According to HSE06, Na2NiO3 (C2/m) has a unit-cell volume of 240.0 Å³ and a number of formula units Z of 4.

At the r²SCAN+D3(BJ) level, tetragonal yttrium scandium indium nitride YSc$_{2}$InN$_{4}$ (I$\bar{4}$m2) shows a unit-cell volume (Z = 2) of 198.8 Å³ and a volume per atom of 12.43 Å³.

At the MACE-MPA-0 (machine-learned potential) level, monoclinic InGaAsP (Cm) shows a cell volume of 403.2 Å³ and a number of atoms in the cell of 16.

At the MS2 level, cubic Sc-Al-In compound Sc$_{2}$AlIn (Fm$\bar{3}$m) shows a unit cell volume of 331.1 Å³ and a number of formula units Z of 4.